Computed values

r2SCAN meta-GGA gives V2CoBeB6 (Amm2) a unit cell volume of 153.0 Å³ and a number of formula units Z of 2.
optB86b-vdW gives rhombohedral Ca4Sb2Se3Cl2 (R-3m, no. 166) a volume of the conventional unit cell (hexagonal axes) of 936.2 Å³ and a number of atoms in the cell of 33.
PBE+D3(BJ) gives cubic LiMg2Zn (Fm-3m, no. 225) a conventional cell volume of 271.6 Å³ and a number of formula units Z of 4.
rVV10 gives C6H4N2S4 (P21/c) a conventional cell volume (Z = 2) of 412.9 Å³ and a volume per atom of 12.90 Å³.
r²SCAN+rVV10 gives orthorhombic Ra3SiO (Pnma, no. 62) a unit-cell volume of 669.6 Å³, a number of atoms in the cell of 20 and a volume per atom of 33.48 Å³.
DFT-LDA gives Heusler TiRu2Ga a cell volume (16 atoms) of 215.6 Å³ and a volume per atom of 13.48 Å³.
r²SCAN-L predicts that orthorhombic Ba2SnO4 (Pbam, no. 55) has a unit-cell volume of 236.7 Å³ and a number of formula units Z of 2.
r²SCAN+U+rVV10 predicts that tetragonal TlMnHI2 (P4/mmm, no. 123) has a volume of the conventional unit cell (Z = 1) of 136.5 Å³.
r2SCAN meta-GGA gives K2NaAlH5 (C2) a cell volume V (Z = 8) of 1067 Å³.
r2SCAN meta-GGA gives Pt5SbSe3 (P-1) a volume of the conventional unit cell of 349.6 Å³ and a number of atoms in the cell of 18.
vdW-DF2 predicts that orthorhombic MgB4 (Pnma, no. 62) has a volume of the unit cell (Z = 4) of 182.0 Å³.
r2SCAN meta-GGA predicts that Hf5ZrN6 (P-6m2) has a volume of the conventional unit cell of 139.2 Å³ and a number of atoms in the cell of 12.
DFT (PBEsol) gives trigonal RbCdIrBr6 (P312, no. 149) a unit cell volume of 305.9 Å³ and a number of formula units Z of 1.
DFT (PBEsol) gives cubic Sc6MnGeN (F-43m, no. 216) a unit cell volume of 657.3 Å³, a number of atoms in the cell of 36 and a volume per atom of 18.26 Å³.
r2SCAN meta-GGA gives tetragonal LaMn2Al2B (P4/mmm, no. 123) a conventional cell volume (Z = 1) of 102.1 Å³.
DFT (PBE) predicts that Na4SnO4 (P-1) has a unit cell volume (Z = 2) of 279.9 Å³ and a volume per atom of 15.55 Å³.
PET-MAD-S 1.6 (machine-learned potential) gives tetragonal PtPd2Cu (P4/mmm, no. 123) a volume of the conventional unit cell of 56.83 Å³ and a number of formula units Z of 1.
N12 predicts that hexagonal Mn2MoN (P-6m2, no. 187) has a unit cell volume of 41.31 Å³ and a number of formula units Z of 1.
r2SCAN meta-GGA predicts that tetragonal NpOS (P4/nmm, no. 129) has a volume of the unit cell (6 atoms) of 98.16 Å³ and a volume per atom of 16.36 Å³.
r2SCAN meta-GGA gives monoclinic SnPbSi4C2Ge4 (Cm, no. 8) a unit cell volume of 469.7 Å³, a number of atoms in the cell of 24 and a volume per atom of 19.57 Å³.
DFT (PBEsol) predicts that ZrTi5AlP2 (Amm2) has a conventional cell volume of 285.9 Å³ and a number of formula units Z of 2.
r2SCAN meta-GGA predicts that monoclinic Ag2In2S3Se (C2, no. 5) has a unit cell volume of 406.6 Å³ and a number of atoms in the cell of 16.
r²SCAN+SOC predicts that CsCl-type LaZn (Pm-3m) has a cell volume (Z = 1) of 52.94 Å³ and a volume per atom of 26.47 Å³.
r2SCAN meta-GGA gives hexagonal HfWC2 (P63/mmc, no. 194) a unit cell volume (8 atoms) of 89.44 Å³.